{"compound": "intermetallic SrAu₂Ga₅", "space_group": "Immm, no. 71", "method": "DFT (r2SCAN)", "E_hull [meV/atom]": 70, "energy of cohesion [eV atom⁻¹]": 3.24, "D(EF) [per eV per atom]": 0.31, "bare electronic specific heat coefficient γ [mJ/(mol K²)]": 5.84, "D_calc [g/cm3]": 8.65, "formation energy with SOC [eV atom⁻¹]": -0.399}
{"compound": "intermetallic Sr₂CuGa₃Sn₄", "space_group": "P4̄m2, no. 115", "method": "DFT (r2SCAN)", "E_hull [meV/atom]": 98, "energy of cohesion [eV atom⁻¹]": 3.22, "D(EF) [per eV per atom]": 0.27, "bare electronic specific heat coefficient γ [mJ/(mol K²)]": 6.3, "D_calc [g/cm3]": 6.07, "formation energy with SOC [eV atom⁻¹]": -0.318}
{"compound": "HfZrMnSi₂ (hafnium zirconium manganese silicide)", "space_group": "C2/m, no. 12", "method": "DFT (r2SCAN)", "E_hull [meV/atom]": 44, "energy of cohesion [eV atom⁻¹]": 5.71, "D(EF) [per eV per atom]": 0.44, "bare electronic specific heat coefficient γ [mJ/(mol K²)]": 5.25, "D_calc [g/cm3]": 7.68, "formation energy with SOC [eV atom⁻¹]": -0.783}
{"compound": "intermetallic BaSrMgAl", "space_group": "F4̄3m, no. 216", "method": "DFT (r2SCAN)", "E_hull [meV/atom]": 103, "energy of cohesion [eV atom⁻¹]": 2.36, "D(EF) [per eV per atom]": 0.93, "bare electronic specific heat coefficient γ [mJ/(mol K²)]": 8.80, "D_calc [g/cm3]": 3.20}
{"compound": "Y6As3TeSe2", "space_group": "C2/m", "method": "r2SCAN+rVV10", "E_hull [meV/atom]": 17, "energy of cohesion [eV atom⁻¹]": 5.51, "D(EF) [per eV per atom]": 0.35, "bare electronic specific heat coefficient γ [mJ/(mol K²)]": 9.8, "D_calc [g/cm3]": 5.78, "formation energy with SOC [eV atom⁻¹]": -1.915}
{"compound": "intermetallic PdAl₃", "space_group": "P2₁/m, no. 11", "method": "DFT (r2SCAN)", "E_hull [meV/atom]": 46, "energy of cohesion [eV atom⁻¹]": 4.18, "D(EF) [per eV per atom]": 0.28, "bare electronic specific heat coefficient γ [mJ/(mol K²)]": 2.60, "D_calc [g/cm3]": 4.98, "experiment": "PdAl3 (phase not stated): density 4.583 g/cm³ (X-ray)"}
{"compound": "FePt9Zn2", "space_group": "P4/mmm", "method": "DFT (r2SCAN)", "E_hull [meV/atom]": 0.0, "energy of cohesion [eV atom⁻¹]": 5.25, "D(EF) [per eV per atom]": 0.78, "bare electronic specific heat coefficient γ [mJ/(mol K²)]": 22.2, "D_calc [g/cm3]": 18.26, "formation energy with SOC [eV atom⁻¹]": -0.327}
{"compound": "Ti₆GaSb (titanium gallium antimonide)", "space_group": "Amm2, no. 38", "method": "DFT (r2SCAN)", "E_hull [meV/atom]": 14, "energy of cohesion [eV atom⁻¹]": 4.57, "D(EF) [per eV per atom]": 0.67, "bare electronic specific heat coefficient γ [mJ/(mol K²)]": 12.64, "D_calc [g/cm3]": 5.82, "formation energy with SOC [eV atom⁻¹]": -0.380}
{"compound": "HgIn₄Te₃ (mercury indium telluride)", "space_group": "Pmn2₁, no. 31", "method": "r2SCAN+rVV10", "E_hull [meV/atom]": 115, "energy of cohesion [eV atom⁻¹]": 2.58, "D(EF) [per eV per atom]": 0.006, "bare electronic specific heat coefficient γ [mJ/(mol K²)]": 0.112, "D_calc [g/cm3]": 5.81, "formation energy with SOC [eV atom⁻¹]": -0.230}
{"compound": "La2Rh2Ag", "space_group": "P4/mbm", "method": "DFT (r2SCAN)", "E_hull [meV/atom]": 54, "energy of cohesion [eV atom⁻¹]": 4.92, "D(EF) [per eV per atom]": 0.60, "bare electronic specific heat coefficient γ [mJ/(mol K²)]": 7.10, "D_calc [g/cm3]": 8.68}
{"compound": "intermetallic AgGaSn", "space_group": "Imm2, no. 44", "method": "DFT (r2SCAN)", "E_hull [meV/atom]": 98, "energy of cohesion [eV atom⁻¹]": 2.90, "D(EF) [per eV per atom]": 0.27, "bare electronic specific heat coefficient γ [mJ/(mol K²)]": 1.92, "D_calc [g/cm3]": 7.54, "formation energy with SOC [eV atom⁻¹]": 0.093}
{"compound": "intermetallic Sc₄Ni₃Ru", "space_group": "P4/mmm, no. 123", "method": "DFT (r2SCAN)", "E_hull [meV/atom]": 6, "energy of cohesion [eV atom⁻¹]": 5.07, "D(EF) [per eV per atom]": 0.60, "bare electronic specific heat coefficient γ [mJ/(mol K²)]": 11.36, "D_calc [g/cm3]": 6.01}
{"compound": "Ba₆Au₂NS", "space_group": "P2₁/c, no. 14", "method": "r2SCAN+rVV10", "E_hull [meV/atom]": 70, "energy of cohesion [eV atom⁻¹]": 3.81, "D(EF) [per eV per atom]": 0.71, "bare electronic specific heat coefficient γ [mJ/(mol K²)]": 16.8, "D_calc [g/cm3]": 6.04, "formation energy with SOC [eV atom⁻¹]": -0.926}
{"compound": "intermetallic CrNiRuGa", "space_group": "F4̄3m, no. 216", "method": "DFT (r2SCAN)", "E_hull [meV/atom]": 29, "energy of cohesion [eV atom⁻¹]": 4.52, "D(EF) [per eV per atom]": 0.46, "bare electronic specific heat coefficient γ [mJ/(mol K²)]": 4.32, "D_calc [g/cm3]": 9.21}
{"compound": "CsK₄Pd₃F₁₂ (cesium potassium palladium fluoride)", "space_group": "Im3̄, no. 204", "method": "DFT (r2SCAN)", "E_hull [meV/atom]": 72, "energy of cohesion [eV atom⁻¹]": 3.59, "D(EF) [per eV per atom]": 0.56, "bare electronic specific heat coefficient γ [mJ/(mol K²)]": 26.4, "D_calc [g/cm3]": 3.74}
{"compound": "Sr₃Rh₇Si₂ (strontium rhodium silicide)", "space_group": "R3̄m, no. 166", "method": "DFT (r2SCAN)", "E_hull [meV/atom]": 0.0, "energy of cohesion [eV atom⁻¹]": 5.03, "D(EF) [per eV per atom]": 0.61, "bare electronic specific heat coefficient γ [mJ/(mol K²)]": 17.3, "D_calc [g/cm3]": 7.99}